r2SCAN gives As2NaNiV [I-4m2] a conventional cell volume of 185.5 Å³ and a number of atoms in the cell of 10. r2SCAN predicts that GeSi4Sn [P-3m1] has a conventional cell volume of 274.1 Å³ and a number of formula units Z of 2. PET-MAD-S 1.6 (machine-learned potential) gives Cs3I4La3Si2 [Cc] a conventional cell volume of 2117 Å³, a number of formula units Z of 4 and a volume per atom of 44.11 Å³. PBEsol predicts that Ti2W2C3 [C2/m] has a conventional cell volume of 154.7 Å³ and a number of formula units Z of 2. PBEsol gives MgZnGe2As4 [I-4] a conventional cell volume of 375.8 Å³ and a number of formula units Z of 2. r2SCAN gives AlAs2Ga2N [I-4m2] a conventional cell volume of 221.3 Å³, a number of formula units Z of 2 and a volume per atom of 18.44 Å³. r2SCAN gives InAl3P3Sb [Pm] a conventional cell volume of 190.3 Å³ and a number of formula units Z of 1. r2SCAN predicts that Ga2Ge2Se [I41/amd] has a conventional cell volume (Z = 4) of 474.6 Å³. r²SCAN+rVV10 gives GeHfTe4 [Cmc21] a conventional cell volume (24 atoms) of 711.8 Å³. PBE predicts that Sn2GeSiO8 [I-4] has a conventional cell volume of 255.1 Å³ and a number of formula units Z of 2. revPBE+D3(BJ) predicts that 6R-I2Pb [R-3m] has a conventional cell volume (hexagonal axes) of 371.3 Å³ and a number of formula units Z of 3. r2SCAN gives BaSrRh2In4 [Amm2] a conventional cell volume of 401.6 Å³ and a number of atoms in the cell of 16. PBEsol gives Al3Zn3Zr2 [Pmmm] a conventional cell volume of 130.8 Å³ and a number of formula units Z of 1. PET-MAD-S 1.6 (machine-learned potential) predicts that Al8Ga4La2PdPt [I4/mmm] has a conventional cell volume of 602.7 Å³, a number of formula units Z of 2 and a volume per atom of 18.84 Å³. PBEsol predicts that ordered PbSnMg0.5Cd0.5S3 [C2] has a conventional cell volume of 546.2 Å³ and a number of atoms in the cell of 24. r2SCAN predicts that bct Si [I4/mmm] has a conventional cell volume of 170.2 Å³ and a number of atoms in the cell of 8. r2SCAN predicts that NaLi2AlH6 [P-3] has a conventional cell volume (20 atoms) of 196.4 Å³. PBE gives O8TiV3 [Cmmm] a conventional cell volume of 243.2 Å³ and a number of atoms in the cell of 24. r2SCAN gives Bi2Ga6Ir8K [P4/mmm] a conventional cell volume (17 atoms) of 302.3 Å³ and a volume per atom of 17.78 Å³. r2SCAN gives TiNiSi2 [P4/nmm] a conventional cell volume (8 atoms) of 106.0 Å³ and a volume per atom of 13.25 Å³. r²SCAN+D3(BJ) predicts that Cu4Ag4Ge [I4/mmm] has a conventional cell volume (Z = 2) of 259.1 Å³. PET-OMat-S (machine-learned potential) predicts that Sn2V [P6422] has a conventional cell volume of 178.3 Å³ and a number of formula units Z of 3. OFR2 gives W2N [P63/mmc] a conventional cell volume of 72.49 Å³ and a number of formula units Z of 2. SevenNet-0 (machine-learned potential) predicts that Pd2CoNiSb8 [P-1] has a conventional cell volume (12 atoms) of 265.8 Å³.